Simulation summary

We ran r2SCAN with HSE06's shift on a-Al27.6Hf4.6Zr3.5Y2.7O61.6 (remark: a learned potential made the glass) and found that its calculated optical band gap (Tauc) is 5.727 eV and its index of refraction at 633 nm is 1.812.

When the N_i defect in Ca4GeN4 (P21/c) is calculated with r2SCAN with HSE06 band edges, the charge-state transition level (2+/1+) referenced to the VBM is 0.44 eV, the charge-state transition level (2+/1+) under the CBM is 2.02 eV, the charge-state transition level (1+/0) referenced to the VBM is 1.28 eV, the donor ionization energy (1+/0) is 1.17 eV, the acceptor ionization energy (0/1-) is 1.68 eV and the charge-state transition level (0/1-) under the CBM is 0.77 eV.